{"compound": "Al0.77Hf0.17Sr0.06OxNy glass (N/(N+O) = 0.07)", "method": "r²SCAN+rVV10", "remark": "a learned potential made the glass", "harmonic phonon specific heat at 100 K [J g⁻¹ K⁻¹]": 0.174, "harmonic phonon specific heat at 150 K [J g⁻¹ K⁻¹]": 0.285, "harmonic phonon specific heat at 200 K [J g⁻¹ K⁻¹]": 0.382, "harmonic phonon specific heat at 250 K [J g⁻¹ K⁻¹]": 0.460, "harmonic phonon specific heat at 300 K [J g⁻¹ K⁻¹]": 0.522, "harmonic phonon specific heat at 400 K [J g⁻¹ K⁻¹]": 0.606}
{"compound": "ZrCu2Sr2S5", "space_group": "C2/m", "method": "r2SCAN", "static dielectric constant κ": 26}
{"compound": "CdScCsCl6", "space_group": "P312", "method": "r2SCAN", "a-axis lattice constant [Å]": 6.704, "unit-cell parameter c [Å]": 7.789, "D_calc [g/cc]": 2.755, "mean NN distance [Å]": 2.628}
{"compound": "GaBa3N3", "space_group": "R-3c", "method": "r2SCAN", "net magnetic moment μ [μB/atom]": 0.0}
{"compound": "AlIr4Y2Si3", "space_group": "P-4m2", "system": "193Ir Mössbauer spectroscopy", "method": "r2SCAN", "average Mössbauer isomer shift (IS) referenced to iridium metal [mm/s]": 0.78}
{"compound": "I41/amd Sn(110) on Cmcm ScGe2(021), fit 4", "method": "r²SCAN+rVV10", "work of separation [J/m2]": 1.41, "minimum interfacial distance [Å]": 2.63, "work function of Sn minus that of ScGe2 [eV]": -0.0679}
{"compound": "AlGa2P2Sb", "space_group": "Imm2", "method": "PBEsol", "atomic volume [Å³ per atom]": 23}
{"compound": "B5P3AsSb", "space_group": "R3m", "method": "PET-MAD-S 1.6 (machine-learned potential)", "lowest optical-branch frequency at the BZ center (negative for an imaginary mode) [cm^-1]": 94.36, "average lattice thermal conductivity at 300 K [W/m-K]": 156.6, "lattice thermal conductivity perpendicular to the c axis at 300 K [W/m-K]": 208.3, "lattice contribution to the c-axis thermal conductivity at 300 K [W/m-K]": 53.30, "average lattice thermal conductivity of the isotopically pure crystal at 300 K [W/m-K]": 171.0}
{"compound": "WMg3O6", "space_group": "R-3", "system": "N substituting for O, 18f site at (0.02, 0.19, 0.89), most favorable growth conditions for the defect", "method": "r²SCAN with HSE06 band edges", "remark": "further charges may be stable", "formation energy at the VBM for charge state +3 [eV]": -1.46, "formation energy at the VBM for charge state +2 [eV]": -0.66, "formation energy at the VBM for charge state +1 [eV]": 1.13, "formation energy at the VBM for charge state 0 [eV]": 3.07, "formation energy at the VBM for charge state -1 [eV]": 4.83}
{"compound": "W2Sc3Si4", "space_group": "Pnma", "method": "r2SCAN", "formation enthalpy [eV per atom]": -0.6}
{"compound": "Y2Te4O11", "space_group": "C2/c", "method": "r2SCAN", "mean Bader charge on yttrium atoms [e]": 2.33, "mean Bader charge on tellurium atoms [e]": 2.36, "mean Bader charge on oxygen atoms [e]": -1.28}
{"compound": "Sr4Ta2O9", "space_group": "P63/m", "system": "Li on Sr's site, site 4f at 1/3 2/3 0.14", "method": "HSE06", "(−/+) level relative to the valence band maximum [eV]": 1.20, "(−/+) level's depth below the conduction band minimum [eV]": 4.69}
{"compound": "cubic ZnS", "system": "+2% uniaxial deformation along [001], cell otherwise fixed", "method": "r²SCAN+D4", "E_strain [meV atom⁻¹]": 2.608, "σ (uniaxial, tension positive) [GPa]": 2.143}
{"compound": "(0001) Ir3Cr surface", "space_group": "P-6m2", "method": "r2SCAN", "E_surf [J/m2]": 2.0}
{"compound": "Ti2PaBa3O9", "space_group": "P-3m1", "method": "r2SCAN", "average volume of barium atoms by Bader partitioning [Å^3]": 21.8, "average volume of protactinium atoms by Bader partitioning [Å^3]": 14.9, "average volume of titanium atoms by Bader partitioning [Å^3]": 7.4, "average volume of oxygen atoms by Bader partitioning [Å^3]": 13.1}
{"compound": "RbVO5P", "space_group": "P212121", "system": "300 K", "method": "r²SCAN+U", "cubic force at classical thermal amplitudes (% of harmonic)": 14}